Compound  Space group  Functional  Result
Ta2SiGe  Cmmm  PET-OMat-S (machine-learned potential)  unit cell volume 131.8 Å³; number of atoms in the cell 8
KHg₄Bi₃  #123  PBEsol  unit cell volume 251.3 Å³; number of atoms in the cell 8; volume per atom 31.41 Å³